- Sr3Ru2O7 (I4/mmm): r2SCAN, from the optical spectrum plasma energy of the free electrons 2.80 eV